DFT results

MgLiSb (space group P6<sub>3</sub>mc) was studied in r2SCAN with spin-orbit coupling, where its CB-edge spin splitting Δ<sub>c</sub> from r2SCAN equals 1 meV, its fraction of the valence-band-edge spin texture along a single axis (r2SCAN) equals 50 %, its VBM spin splitting (r2SCAN) equals 44 meV and its linear spin-splitting coefficient at the valence band maximum (r2SCAN) equals 0.54 eV Å.
Within r2SCAN with spin-orbit coupling, K4PdH4Te (space group P4/mmm) is found to have a CB-edge spin splitting Δ<sub>c</sub> from r2SCAN of 0.000 meV, a VBM spin splitting (r2SCAN) of 0.000 meV, a linear spin-splitting coefficient at the conduction band minimum (r2SCAN) of 0.00 eV Å, a linear spin-splitting coefficient at the valence band maximum (r2SCAN) of 0.00 eV Å and a valley splitting at the valence band maximum (r2SCAN) of 0.000 meV.